formula	symmetry	system	theory	result
tetragonal HgK2SiSe4	I-42m	+2.4% uniaxial strain along [001]	r²SCAN	min. optical phonon freq. at Γ (imag. as negative) 33.02 cm^-1; one-third of the trace of the high-frequency dielectric tensor 5.211; mean long-wavelength refractive index 2.283; optical anisotropy Δn (ne − no) 0.480
hexagonal Co5Mo	P-62m	-	EAM (force field)	min. optical phonon freq. at Γ (imag. as negative) 115.5 cm^-1
monoclinic BiLuRb2S4	P2/m	at 4 GPa	r²SCAN	min. optical phonon freq. at Γ (imag. as negative) 56.64 cm^-1
tetragonal PbO	I4/m	+1.2% shear strain between [100] and [001]	rVV10	min. optical phonon freq. at Γ (imag. as negative) 26.67 cm^-1
triclinic Mg2Si3GeO10	P-1	-	r²SCAN	min. optical phonon freq. at Γ (imag. as negative) 161.9 cm^-1; one-third of the trace of the high-frequency dielectric tensor 2.961; mean long-wavelength refractive index 1.721
tetragonal Co2IrNb	P4/mmm	+0.8% biaxial strain in the (110) plane	HSE06	min. optical phonon freq. at Γ (imag. as negative) 151.8 cm^-1
Y2Cu2GeSn	P-6m2	-	r²SCAN	min. optical phonon freq. at Γ (imag. as negative) -63.36 cm^-1
tetragonal AlCuV	P4/nmm	-	GGA-PBEsol	min. optical phonon freq. at Γ (imag. as negative) 139.7 cm^-1
trigonal PtHfTiSe6	P312	-	optB88-vdW	min. optical phonon freq. at Γ (imag. as negative) -47.62 cm^-1
CuPN2	I-42d	+2.25% uniaxial strain along [110]	r²SCAN	min. optical phonon freq. at Γ (imag. as negative) 107.8 cm^-1; c-axis lattice thermal conductivity at room temperature 12.49 W m⁻¹ K⁻¹
tetragonal YSbOS2	P4/nmm	on the lattice of BiSbOS2	HSE06+D3(BJ)	min. optical phonon freq. at Γ (imag. as negative) -187.6 cm^-1
Ba2CuAgCd2S5	Cm	-	HSE06	min. optical phonon freq. at Γ (imag. as negative) 38.10 cm^-1